Simulation summary

MS2 gives MnFe3Au8Zn4 (Pm-3m) (remark: another spin order may be lower) a total magnetic moment of 13.16 μB/formula unit.
GAM predicts that Ni3Pt2Ag (Cm) (remark: another spin order may be lower) has a total magnetic moment of 2.72 μB/formula unit.
r2SCAN gives Al₂O₃ (P6₁) a total magnetic moment of 0.00 μB/formula unit.
r2SCAN+rVV10 predicts that spinel MgRh₂O₄ has a total magnetic moment of 0.00 μB/formula unit.
r2SCAN predicts that hexagonal Laves phase TiFe₂ has a total magnetic moment of 3.4 μB/formula unit.
r2SCAN gives Mn2AuAl (F-43m) a total magnetic moment of 0.02 μB/formula unit.
r2SCAN predicts that LiMg₆InO₈ (Fm3̄m) has a total magnetic moment of 0.00 μB/formula unit.
r2SCAN gives TiTa (P2₁/m) a total magnetic moment of 0.03 μB/formula unit.
r2SCAN gives FeZn₃Ge₂O₈ (P2₁/c) (remark: another spin order may be lower) a total magnetic moment of 4.02 μB/formula unit.
optB86b-vdW gives NiIr₇ (Fm3̄m) a total magnetic moment of 2.12 μB/formula unit.
PBE gives RbSrSb (P4/nmm) a total magnetic moment of 0.00 μB/formula unit.
r2SCAN+U predicts that LuVWO₆ (Pna2₁) has a total magnetic moment of 2.00 μB/formula unit.
HSEsol predicts that K₂MgSiSe₄ (I4̄2m) has a total magnetic moment of 0.00 μB/formula unit.
PBE gives MnSbSe₂I (C2/m) (remark: other calculations of this phase find no net moment) a total magnetic moment of 5.0 μB/formula unit.
r2SCAN+rVV10 gives LiRuCl2F4 (P-421m) a total magnetic moment of 0.00 μB/formula unit.
r2SCAN+U predicts that PtTi₂O₆ (Pnma) has a total magnetic moment of 0.00 μB/formula unit.
r2SCAN gives Ba₂FeSn₂O₇ (P4̄2₁m) a total magnetic moment of 0.00 μB/formula unit.
r2SCAN predicts that Si(SeO₃)₂ (P2₁/c) has a total magnetic moment of 0.00 μB/formula unit.
BEEF-vdW predicts that MnAu2Zn (Fm-3m) has a total magnetic moment of 3.90 μB/formula unit.
r2SCAN gives Bi₂Mn₄O₉ (C2/c) a total magnetic moment of 8.00 μB/formula unit.
r2SCAN predicts that Tb₇Cu₃Te₁₂ (P1) (remark: 4f moments left out) has a total magnetic moment of 0.00 μB/formula unit.
r2SCAN predicts that Ni3Si7P10 (C222) has a total magnetic moment of 0.00 μB/formula unit.
LDA gives Mo₅CrN₆ (C2/m) (remark: another spin order may be lower) a total magnetic moment of 3.11 μB/formula unit.
r2SCAN predicts that Zr₆ZnPb₂ (P6̄2m) has a total magnetic moment of 0.00 μB/formula unit.
r2SCAN predicts that HfCoCuAl (F4̄3m) has a total magnetic moment of 0.00 μB/formula unit.
r2SCAN gives Ac₂Zr₃O₉ (Pmma) a total magnetic moment of 0.00 μB/formula unit.
HSE06 gives Ba₃Ga₃TaSi₂O₁₄ (P321) a total magnetic moment of 0.00 μB/formula unit.
r2SCAN predicts that YbLuGa4 (Pmmn) has a total magnetic moment of 0.00 μB/formula unit.
r2SCAN+rVV10 gives Sr₂RuH₆ (Fm3̄m) a total magnetic moment of 0.00 μB/formula unit.
r2SCAN+rVV10 gives InCoGaF₆ (C2) (remark: another spin order may be lower) a total magnetic moment of 3.00 μB/formula unit.
r2SCAN gives BaAu3Bi3 (Pmmn) a total magnetic moment of 0.00 μB/formula unit.
SCAN predicts that WMn (Pm3̄m) (remark: not the ground state; doubtful) has a total magnetic moment of 1.16 μB/formula unit.